Computed values

r2SCAN+U shifted to the HSE06 gap predicts that TiFeLaBaO$_6$ in F$\bar{4}$3m has an E$_{onset}$ (direct absorption, α = 10/μm) of 4.22 eV, an α$_{dir}$(589 nm) of 0.00 per μm and an ideal solar cell efficiency for a 0.5 μm thick absorber with direct absorption only of 1.5 %.
r2SCAN shifted to the HSE06 gap predicts that PaLaRa$_2$O$_6$ in Fm$\bar{3}$m has an E$_{onset}$ (direct absorption, α = 10/μm) of 6.15 eV, an α$_{dir}$(589 nm) of 0.00 per μm and an ideal solar cell efficiency for a 0.5 μm thick absorber with direct absorption only of 0.0 %.